Calculated properties

PET-OMAD-S (machine-learned potential) gives Al2GaN3 in P-3m1 an absolute entropy at 298.15 K of 81.36 J/(mol K).
DFT (r2SCAN) gives CrMn2Ir in P4/mmm an energy above the convex hull of 7 meV per atom, a cohesive energy of 4.61 eV atom⁻¹, a DOS(EF) of 0.31 per eV per atom, a bare Sommerfeld coefficient of 2.92 mJ/(mol K²), a calculated density of 10.49 g/cm3 and an energy of formation including the spin-orbit interaction of -0.338 eV atom⁻¹.
r²SCAN+U predicts that orthorhombic CrO(SO4) in Pnma, #62 has an energy above the convex hull of 63 meV per atom, a DOS(EF) of 0.07 per eV per atom, a bare Sommerfeld coefficient of 1.19 mJ/(mol K²) and a calculated density of 3.48 g/cm3.
r²SCAN+rVV10 gives tetragonal Ag2AuSnSe4 in I-42m, #121 an energy above the convex hull of 104 meV per atom, a cohesive energy of 3.19 eV atom⁻¹, a DOS(EF) of 0.59 per eV per atom, a bare Sommerfeld coefficient of 11.04 mJ/(mol K²), a calculated density of 6.63 g/cm3 and an energy of formation including the spin-orbit interaction of -0.135 eV atom⁻¹.